Computed values

With r²SCAN, we obtain for InGaN₂ in R3̄m a volume of the conventional unit cell (hexagonal axes) of 132.4 Å³, a number of formula units Z of 3 and a volume per atom of 11.03 Å³.
With r²SCAN+SOC, we obtain for hafnium monosulfide in I4₁md a unit cell volume (8 atoms) of 136.6 Å³ and a volume per atom of 17.08 Å³.
Calculations on LaRu2Ga3 in P6/mmm with r²SCAN yield a unit cell volume of 107.3 Å³, a number of formula units Z of 1 and a volume per atom of 17.88 Å³.
With r²SCAN, we obtain for Na₂BaCd₄ in I4/mmm a unit cell volume (14 atoms) of 387.2 Å³.
With LDA, we obtain for Pd5AuInSb in Amm2 a cell volume V of 253.3 Å³ and a number of formula units Z of 2.
With PBEsol, we obtain for barium orthothiosilicate in Ama2 a cell volume of 768.0 Å³ and a number of atoms in the cell of 28.
Calculations on HfNb₆C₂N₅ in Imm2 with r²SCAN+D3(BJ) yield a volume of the unit cell (28 atoms) of 306.3 Å³.
With LDA, we obtain for B₂NP in R3m a cell volume V (hexagonal axes, 12 atoms) of 102.3 Å³ and a volume per atom of 8.525 Å³.